First-principles data

compound  space group  method  molar heat capacity Cp at 300 K using the PBEsol functional [J/(mol K)]  observed
SnCdYb  P6̄2m  PBEsol, quasi-harmonic to first order, at constant pressure, with the electrons' part, if any  76.8  -
PbTl₂Li₃  P3̄m1  PBEsol, quasi-harmonic to first order, at constant pressure, with the electrons' part, if any  150.0  -
half-Heusler MgLiP  -  PBEsol, quasi-harmonic to first order, at constant pressure, with the electrons' part, if any  65.7  -
Hf₂CrMgN₄  I4̄m2  PBEsol, quasi-harmonic to first order, at constant pressure  155.2  -
α-CsCl  Pm-3m  PBEsol, quasi-harmonic to first order, at constant pressure, with the electrons' part, if any  54.6  heat capacity = 52.5 J/(mol K) (bcc, 298 K)
In₁₂PdY₄  Im3̄m  PBEsol, quasi-harmonic to first order, at constant pressure, with the electrons' part, if any  428  -
Sn₃Zr₅Si  P6₃/mcm  PBEsol, quasi-harmonic to first order, at constant pressure, with the electrons' part, if any  216.9  -
Ti2WAl  Fm-3m  PBEsol, quasi-harmonic to first order, at constant pressure  93.2  -
Al₂YSi₂  P3̄m1  PBEsol, quasi-harmonic to first order, at constant pressure, with the electrons' part, if any  112.5  -
Sr₄BaO₅  I4/m  PBEsol, quasi-harmonic to first order, at constant pressure, with the electrons' part, if any  233  -
LaB₂C₂  P4/mbm  PBEsol, quasi-harmonic to first order, at constant pressure  73.5  -
RuLaSi₂  P2₁/m  PBEsol, quasi-harmonic to first order, at constant pressure, with the electrons' part, if any  91.6  -
In₃Ho  Pm3̄m  PBEsol, quasi-harmonic to first order, at constant pressure  102.0  -
LaCr2B6  Immm  PBEsol, quasi-harmonic to first order, at constant pressure  149.4  -
Pd₂KSi₂  I4/mmm  PBEsol, quasi-harmonic to first order, at constant pressure, with the electrons' part, if any  121.0  -
MgS  F-43m  PBEsol, quasi-harmonic to first order, at constant pressure, with the electrons' part, if any  44.0  MgS (Fm-3m): heat capacity = 45.6 J/(mol K) (298 K)
B2 MgEr  -  PBEsol, quasi-harmonic to first order, at constant pressure, with the electrons' part, if any  50.0  -
NiYC  P4₂/mmc  PBEsol, quasi-harmonic to first order, at constant pressure, with the electrons' part, if any  61.2  -
Zn₂Ho  Imma  PBEsol, quasi-harmonic to first order, at constant pressure  75.3  -
AlCeSi₂  P3̄m1  PBEsol, quasi-harmonic to first order, at constant pressure  93.6  -
LiTi3N4  Cmmm  PBEsol, quasi-harmonic to first order, at constant pressure  147.2  -
Nd₃GdB₄O₁₂  Pm  PBEsol, quasi-harmonic to first order, at constant pressure, with the electrons' part, if any  346  -
InRhTb  P6̄2m  PBEsol, quasi-harmonic to first order, at constant pressure, with the electrons' part, if any  75.6  -
Ru₂PaP₂  P3̄m1  PBEsol, quasi-harmonic to first order, at constant pressure, with the electrons' part, if any  115.0  -
Ag₃Ba₄  I4̄3d  PBEsol, quasi-harmonic to first order, at constant pressure, with the electrons' part, if any  182.0  -
LuNaO₂  R3̄m  PBEsol, quasi-harmonic to first order, at constant pressure, with the electrons' part, if any  86.4  -
TbB₂C₂  P4/mbm  PBEsol, quasi-harmonic to first order, at constant pressure, with the electrons' part, if any  72.5  -
chalcopyrite CuBS₂  -  PBEsol, quasi-harmonic to first order, at constant pressure, with the electrons' part, if any  78.8  -
BaAl2Si2  Pnma  PBEsol, quasi-harmonic to first order, at constant pressure, with the electrons' part, if any  113.5  -
NaTmPb2  P4/mmm  PBEsol, quasi-harmonic to first order, at constant pressure  103.6  -
IrDySi₂  Cmcm  PBEsol, quasi-harmonic to first order, at constant pressure, with the electrons' part, if any  92.4  -
PbFCl-type BaIF  -  PBEsol, quasi-harmonic to first order, at constant pressure, with the electrons' part, if any  75.0  -